DFT results

Re2N in P63/mmc was studied in r2SCAN meta-GGA, where its M_tot per f.u. equals 0.00 μB.

Within r2SCAN meta-GGA, cubic Ni7W in Fm-3m, No. 225 (remark: doubtful; another spin order may be lower) is found to have a M_tot per f.u. of 1.68 μB.

tetragonal ZnFeZr2 in P4/mmm, No. 123 was studied in r2SCAN meta-GGA, where its M_tot per f.u. equals 0.4 μB.

Sr2GeSe4 in Ama2 was studied in r²SCAN+rVV10, where its M_tot per f.u. equals 0.00 μB.

LaTiAs2 in Cmcm was studied in r²SCAN+rVV10, where its M_tot per f.u. equals 0.00 μB.

CdI2-type nickel(IV) oxide was studied in r²SCAN+U, where its M_tot per f.u. equals 0.00 μB.

cubic PtMgLiAs in F-43m, No. 216 was studied in r2SCAN meta-GGA, where its M_tot per f.u. equals 0.00 μB.

Fe2Bi2O7 in C2/m was studied in HSE06 hybrid DFT (remark: another spin order may be lower), where its M_tot per f.u. equals 9.20 μB.

tetragonal Mg2BaSi2 in I4/mmm, No. 139 was studied in r2SCAN meta-GGA, where its M_tot per f.u. equals 0.00 μB.

Within DFT (PBEsol), hexagonal Cr2SbTe in P-6m2, No. 187 (remark: another spin order may be lower) is found to have a M_tot per f.u. of 6.04 μB.

orthorhombic Ti4Hf4C5As2 in Pmma, No. 51 was studied in r2SCAN meta-GGA, where its M_tot per f.u. equals 0.00 μB.

WVO4 in Cmmm was studied in DFT (PBE), where its M_tot per f.u. equals 0.00 μB.

orthorhombic Hf2BiCsO6 in Pmm2, No. 25 was studied in r2SCAN meta-GGA, where its M_tot per f.u. equals 0.00 μB.

Within r2SCAN meta-GGA, hexagonal Al3Ag2Ca in P6/mmm, No. 191 is found to have a M_tot per f.u. of 0.00 μB.

orthorhombic Ga4AsP3 in Amm2, No. 38 was studied in r²SCAN+rVV10, where its M_tot per f.u. equals 0.00 μB.

Zr3Cd in P4/mmm was studied in r2SCAN meta-GGA, where its M_tot per f.u. equals 0.00 μB.

AlVBO5 in Pnnm was studied in r²SCAN+U, where its M_tot per f.u. equals 0.00 μB.

Within r²SCAN+rVV10, monoclinic Cr3Fe2Ag2O13 in C2, No. 5 is found to have a M_tot per f.u. of 0.00 μB.

tetragonal CoMnFe14 in I4/mmm, No. 139 was studied in DFT (PBEsol) (remark: another spin order may be lower), where its M_tot per f.u. equals 33.65 μB.

Within r2SCAN meta-GGA, triclinic Nb4K4B7AsO24 in P1, No. 1 is found to have a M_tot per f.u. of 0.00 μB.

hexagonal Mn2Ge in P6_3/mmc, No. 194 was studied in r²SCAN+SOC (remark: other calculations of this phase find no net moment), where its M_tot per f.u. equals 5.95 μB.

orthorhombic V4Ta2O9 in Pbcn, No. 60 was studied in r²SCAN+U, where its M_tot per f.u. equals 0.00 μB.

Li4RuH6 in R-3c was studied in r²SCAN+rVV10, where its M_tot per f.u. equals 0.00 μB.

PbPdO2 in Imma was studied in HSE06+D3, where its M_tot per f.u. equals 0.00 μB.

triclinic TaCs2O3F in P1, No. 1 was studied in r²SCAN+rVV10, where its M_tot per f.u. equals 0.00 μB.

tetragonal PtCs2H4 in P4_2/mnm, No. 136 was studied in r2SCAN meta-GGA, where its M_tot per f.u. equals 0.00 μB.

Within r²SCAN+rVV10, AgVOF4 in P21/c is found to have a M_tot per f.u. of 0.00 μB.

Within r2SCAN meta-GGA, Mg3FeRh4 in Pmmm is found to have a M_tot per f.u. of 0.00 μB.

monoclinic copper(II) orthophosphate in P2_1/c, No. 14 was studied in r2SCAN meta-GGA, where its M_tot per f.u. equals 1.00 μB.

rhombohedral rubidium hexafluoroniobate(V) in R-3, No. 148 was studied in r2SCAN meta-GGA, where its M_tot per f.u. equals 0.00 μB.

Within HSE06 hybrid DFT, monoclinic Ga2Rh2RuMn in Cm, No. 8 (remark: another spin order may be lower) is found to have a M_tot per f.u. of 4.43 μB.

orthorhombic V2NbWO8 in Cmmm, No. 65 was studied in DFT-LDA (remark: doubtful; another spin order may be lower), where its M_tot per f.u. equals 1.53 μB.